DFT results

r2SCAN+rVV10 run on HfN (100) (Fm-3m)/CaSe (100) (Fm-3m) (remark: this method failed a lab check: work of separation) finished: work of separation = 0.687 J/m²
r2SCAN+U run on NaMgNiAtO6 [P312] finished: quadrupole coupling size (Mg) = 5.40 MHz, highest NQR line (Mg) = 1.62 MHz, field gradient Vzz (Ni) = -0.152 ×10²¹ V/m², field gradient's asymmetry (Ni) = 0.13, quadrupole coupling size (Ni) = 0.597 MHz, highest NQR line (Ni) = 0.299 MHz
a learned potential run on amorphous Si–Sc–O (31.1 at.% Si, 2.7 at.% Sc and 66.2 at.% O) finished: density = 2.262 g/cm³, number density = 66.313 atoms/nm³, mean coordination of the cations = 4.067
r2SCAN run on Mn2Pd3Pt7 [Fmmm] finished: net moment = 0.00 μB per atom
r2SCAN run on Ga(SO4)F [P-1] finished: energy above hull = 0.0 meV/atom, cohesive energy = 4.44 eV/atom, density = 3.83 g/cm³
r2SCAN+rVV10 run on RbGdBeSe3 [Cmcm] finished: energy above hull = 44 meV/atom, cohesive energy = 4.46 eV/atom, density = 4.92 g/cm³
r2SCAN run on Hf3ZrRh2 [P4mm] finished: unscreened plasma energy of free electrons = 4.13 eV, least unscreened plasma energy over polarisations = 3.54 eV, lowest plasmon = 13.46 eV, sunlight absorbed by an opaque piece = 42 %, daylight through a 10 nm film = 17 %, width of hyperbolic range = 0.00 eV
r2SCAN run on Ni4RuPt3 [C2/m], Ru-99 Moessbauer spectrometry finished: isomer shift against Ru metal (Ru) = -0.22 mm/s, quadrupole coupling (Ru) = 0.14 mm/s, field gradient Vzz (Ru) = 1.85 ×10²¹ V/m², field gradient's asymmetry (Ru) = 0.26
HSE06 run on EuPdTeO6 [P312] finished: theoretical least direct gap = 0.57 eV
r2SCAN run on Sr2ScNbO6 [P21/c], (001) face, 2 O termination above ScNb, from the bulk band edges finished: surface ionization energy = 6.20 eV
r2SCAN+rVV10 and r2SCAN run on cadmium monosulfide (CdS) [P63mc] (remark: signs depend on the cell's orientation) finished: piezoelectric stress coefficient (e15) = -0.21 C/m², piezoelectric stress coefficient (e31) = -0.23 C/m², piezoelectric stress coefficient (e33) = 0.45 C/m²
r2SCAN+rVV10 run on AgCu3In4Te8 [P1] finished: shear modulus = 19 GPa, Young's modulus = 51 GPa